DFT results

DFT-r2SCAN run on YbNi₂ (Fd3̄m) finished: conventional cell volume = 355.7 Å³, number of atoms in the cell = 24
DFT-PBE run on La₇Ni₃ (P6₃mc) finished: unit-cell volume (Z = 2) = 573.6 Å³, volume per atom = 28.68 Å³
optB86b-vdW run on AlGaN₂ (R3̄m) finished: unit cell volume (hexagonal axes, 12 atoms) = 107.4 Å³, volume per atom = 8.950 Å³
DFT-r2SCAN run on TlMgGa₄O₈ (F4̄3m) finished: unit cell volume (Z = 4) = 636.7 Å³
PET-MAD-S 1.6 (machine-learned potential) run on SnC₉Si₆ (P3m1) finished: unit cell volume (Z = 1) = 170.2 Å³
DFT-r2SCAN run on V3Cr5Ag2 (P4/nmm) finished: conventional cell volume = 551.2 Å³, number of atoms in the cell = 40
optPBE-vdW run on Sc₃AlSi₂ (Immm) finished: volume of the conventional unit cell (12 atoms) = 227.7 Å³
DFT-HSE06 run on Bi₂AsTe (R3̄m) finished: conventional cell volume (hexagonal axes, Z = 3) = 355.6 Å³
r²SCAN+U run on weberite-type Ag₂NiAlF₇ finished: volume of the unit cell (Z = 4) = 548.7 Å³
DFT-r2SCAN run on MgSc2SiN4 (P21/m) finished: cell volume (Z = 2) = 183.0 Å³
DFT-PBEsol run on In₅Al₂P₂As₅ (R3m) finished: volume of the unit cell (hexagonal axes) = 1086 Å³, number of atoms in the cell = 42
r²SCAN+rVV10 run on Cd₂ZnAs₆ (F222) finished: unit cell volume (72 atoms) = 1700 Å³